Simulation summary

Mg13In4Al12 (space group I-43m); r2SCAN meta-GGA; magnetic moment 0.00 μB per formula unit
LiMg2Al2PTe4 (space group P21/c); r2SCAN meta-GGA; total spin moment per formula unit 0.00 μB
Mn3Co4Al (space group Cmcm); GGA-PBEsol (remark: another spin order may be lower); magnetic moment 12.00 μB/formula unit
NaYbS2 (space group R-3m); revPBE (remark: in its own antiferromagnetic order); magnetic moment per formula unit 0.00 μB
LiTiON (space group P-3m1); r2SCAN+rVV10; total spin moment 0.00 μB/formula unit
Mn7Rh3 (space group Cmmm); r2SCAN meta-GGA; total magnetization 0.00 μB per formula unit
Fe4S3F5 (space group Cmcm); r2SCAN meta-GGA (remark: not the ground state); total magnetic moment 15.00 μB/formula unit
Y2CoGa8 (space group P4/mmm); GGA-PBE; net magnetic moment 0.00 μB per formula unit
Sr3NdNi4 (space group R-3m); r2SCAN meta-GGA (remark: 4f moments left out; the magnetic order is undecided); net moment 0.00 μB/formula unit
SrCuPS4 (space group Ama2); r2SCAN meta-GGA; net magnetic moment 0.00 μB per formula unit
WRe (space group Amm2); r2SCAN meta-GGA; total magnetic moment per formula unit 0.00 μB
WCrSiN (space group Pmm2); DFT-LDA; total spin moment per formula unit 0.00 μB